CaGa2Br8 (C2/m) by r2SCAN+rVV10 -> Ga–Br nearest-neighbor distance 2.29 angstrom, Ca–Br nearest-neighbor distance 2.89 angstrom
Ba2Cd(BO3)2 (C2/m) by r2SCAN meta-GGA -> average vibrational frequency of the barium atoms 105 cm-1, average vibrational frequency of the cadmium atoms 129 cm-1, average vibrational frequency of the boron atoms 876 cm-1, average vibrational frequency of the oxygen atoms 439 cm-1
BAs (F-43m), V migration by the interstitial mechanism, zinc-blende, charge 0, unpaired electrons: 1 by HSE06 hybrid DFT (remark: If the spin changes on the way, to 3 unpaired electrons, the barrier in r2SCAN could be as low as 2.75 eV; If the spin changes on the way, to 3 unpaired electrons, the barrier in HSE06 could be as low as 2.60 eV) -> ΔE_m for 3D migration 3.08 eV
AlSCl (R3m) by vdW-DF3-opt1 -> theoretical electronic band gap 3.54 eV
Ba3Pt8Zn (R3m) by r2SCAN meta-GGA -> real part of the dielectric function at 633 nm 1.4, Im(ε) at 633 nm 26
Sr4ZnCdSn4O2S12 (P-4) by MACE-MPA-0 (machine-learned potential) -> Voigt–Reuss–Hill shear modulus 19.37 GPa, Young's modulus (Voigt–Reuss–Hill average) 49.46 GPa, elastic constant C11 64.74 GPa, elastic constant C12 25.39 GPa, elastic constant C13 19.83 GPa, elastic constant C33 73.20 GPa
La3Pt2Ga3 (Cmcm) by r2SCAN meta-GGA -> mean atomic volume 24.4 Å³ per atom
glassy (SnO2)0.663(MgO)0.301(Ga2O3)0.036 by r2SCAN+rVV10 (remark: a learned potential made the glass; this method failed its lab check; its conductivities tend to be low) -> Allen–Feldman thermal conductivity κ_AF at T = 100 K 0.436 W m⁻¹ K⁻¹, Allen–Feldman thermal conductivity κ_AF at T = 150 K 0.600 W m⁻¹ K⁻¹, Allen–Feldman thermal conductivity κ_AF at T = 200 K 0.716 W m⁻¹ K⁻¹, Allen–Feldman thermal conductivity κ_AF at T = 250 K 0.797 W m⁻¹ K⁻¹, Allen–Feldman thermal conductivity κ_AF at T = 400 K 0.924 W m⁻¹ K⁻¹, Allen–Feldman thermal conductivity κ_AF at T = 500 K 0.962 W m⁻¹ K⁻¹
Bi5TiNbWO15 (C2) by r2SCAN meta-GGA -> electron effective mass along [010] 0.72 mₑ, c-axis electron effective mass 2.1 mₑ
Ti2ScN (R-3m) by DFT (PBEsol) -> θ_D^el 498.0 K
TiPd3Sn (Cmcm) by r2SCAN meta-GGA -> ΔH_f -0.63 eV per atom
Ba2MgNbO6 (Fm-3m) by r2SCAN meta-GGA -> DOS at E_F 0.46 per eV per atom